Calculated properties

We ran HSE06 on intermetallic LuAg$_{5}$ (space group C2/m, monoclinic) and found that its volume of the unit cell is 230.1 Å³ and its number of atoms in the cell is 12. When InNbO3 (space group R-3) is calculated with rVV10, the volume of the unit cell (hexagonal axes, Z = 6) is 521.7 Å³. We ran r2SCAN on the tantalum vanadium silicide Ta$_{2}$V$_{3}$Si (space group P6$_{3}$/mmc, hexagonal) and found that its volume of the unit cell is 174.7 Å³ and its number of formula units Z is 2. We ran r2SCAN on intermetallic ZrHfRu$_{2}$ (space group P4/mmm, tetragonal) and found that its volume of the unit cell is 68.35 Å³ and its number of formula units Z is 1. We ran LDA on BaMg$_{2}$SbBi (space group Cm, monoclinic) and found that its volume of the unit cell (Z = 2) is 317.4 Å³. When Sr$_{2}$TeSe (space group P4/mmm, tetragonal) is calculated with PBE, the volume of the unit cell is 139.5 Å³ and the number of atoms in the cell is 4. We ran PBEsol on the zinc tin oxide ZnSn$_{2}$O$_{5}$ (space group Cmcm, orthorhombic) and found that its volume of the unit cell is 420.2 Å³, its number of formula units Z is 4 and its volume per atom is 13.13 Å³. We ran MS-PBEl on the cesium lithium yttrium iodide Cs$_{2}$LiYI$_{6}$ (space group Fm$\bar{3}$m, cubic) and found that its volume of the unit cell (40 atoms) is 1855 Å³. We ran r²SCAN+rVV10 on the strontium silver fluoride SrAg$_{2}$F$_{4}$ (space group R$\bar{3}$m, rhombohedral) and found that its volume of the unit cell (hexagonal axes) is 347.1 Å³, its number of atoms in the cell is 21 and its volume per atom is 16.53 Å³. We ran r²SCAN+U on rhombohedral La2NiMnO6 (space group R-3) and found that its volume of the unit cell (hexagonal axes) is 349.2 Å³ and its number of atoms in the cell is 30. When Ca4AuCu (space group I422) is calculated with r2SCAN, the volume of the unit cell is 348.5 Å³, the number of atoms in the cell is 12 and the volume per atom is 29.04 Å³. We ran HSEsol on Cd$_{7}$Mg$_{16}$PbTe$_{8}$Se$_{16}$ (space group Pm, monoclinic) and found that its volume of the unit cell is 1386 Å³, its number of formula units Z is 1 and its volume per atom is 28.87 Å³. We ran r2SCAN on intermetallic TaZnAl (space group Amm2, orthorhombic) and found that its volume of the unit cell is 358.8 Å³ and its number of formula units Z is 8. When AcSr$_{2}$NaTe$_{3}$Se (space group Pm, monoclinic) is calculated with HSE06, the volume of the unit cell (Z = 1) is 282.9 Å³ and the volume per atom is 35.36 Å³. When the barium bismuth antimonide Ba$_{4}$BiSb (space group I4mm, tetragonal) is calculated with PBE, the volume of the unit cell is 544.9 Å³, the number of atoms in the cell is 12 and the volume per atom is 45.41 Å³. When B$_{2}$NP (space group P$\bar{6}$m2, hexagonal) is calculated with LDA, the volume of the unit cell is 47.33 Å³ and the number of formula units Z is 1. We ran r2SCAN on intermetallic ScPt$_{6}$In (space group P4/mmm, tetragonal) and found that its volume of the unit cell (Z = 1) is 128.2 Å³ and its volume per atom is 16.02 Å³. When the lead tin sulfide PbSnS$_{2}$ (space group Amm2, orthorhombic) is calculated with rVV10, the volume of the unit cell (Z = 2) is 208.9 Å³. When AgNCO (space group Cmcm, orthorhombic) is calculated with r²SCAN+rVV10, the volume of the unit cell is 228.8 Å³ and the number of formula units Z is 4. When intermetallic Sr$_{2}$MgSn$_{3}$ (space group Cm, monoclinic) is calculated with r²SCAN+SOC, the volume of the unit cell is 367.1 Å³, the number of formula units Z is 2 and the volume per atom is 30.59 Å³. We ran rVV10 on the zirconium selenide ZrSe$_{2}$ (space group Fm$\bar{3}$m, cubic) and found that its volume of the unit cell (12 atoms) is 293.7 Å³. We ran r2SCAN on ThB (space group Cmcm) and found that its volume of the unit cell (8 atoms) is 165.4 Å³. When the manganese ruthenium silicide MnRuSi$_{2}$ (space group P4/mmm, tetragonal) is calculated with r2SCAN, the volume of the unit cell (Z = 1) is 45.92 Å³. When CsRb2Na15As6 (space group P31m) is calculated with PBEsol, the volume of the unit cell is 695.8 Å³, the number of formula units Z is 1 and the volume per atom is 28.99 Å³.